zinc-blende cadmium sulphide in F4̄3m, no. 216, In_Cd, in the growth limit that most favours this defect
functional: r2SCAN with HSE06 band edges
remark: further charges may be stable
defect formation energy at the valence band maximum (q = +1): -1.72 eV
defect formation energy at the valence band maximum (q = 0): 0.36 eV

Tl₂GeSe₃ in P1̄, no. 2, V_Tl, 2i, frac. coords. 0.25 0.18 0.89, growth conditions minimizing the defect's E_form
functional: r2SCAN+rVV10 with HSE06 band edges
defect formation energy at the valence band maximum (q = 0): 1.15 eV
defect formation energy at the valence band maximum (q = -1): 1.17 eV

hexagonal Li3P in P63/mmc, interstitial H, in the growth that favours it most
functional: r2SCAN with HSE06 band edges
remark: further charges may be stable
defect formation energy at the valence band maximum (q = +1): 0.56 eV
defect formation energy at the valence band maximum (q = -1): 2.31 eV

c-zirconium(IV) nitride, O_N, equilibrated with the crystal's decomposition phases
functional: r2SCAN with HSE06 band edges
remark: further charges may be stable
defect formation energy at the valence band maximum (q = 0): 1.05 eV